Simulation summary

formula	symmetry	case	method	result
spinel zinc silicate	-	-	r2SCAN	optical permittivity ε_opt 3.65; lowest zone-center optical phonon frequency 99 cm-1; highest optical phonon frequency for q → 0 including the nonanalytic term 940 cm-1; mean infrared-active phonon frequency 284 cm-1
Ni4SrSi4	#137	-	r2SCAN	calculated band gap 0.00 eV
SrW2O6	C2/m	-1.5% biaxial strain in the (001) plane, other dimensions held	r2SCAN	mean biaxial stress (tension positive) -5.634 GPa
Ru3Al2Ge2	I4/mmm	-	r2SCAN	shear modulus 108 GPa; modulus of elasticity in tension 275 GPa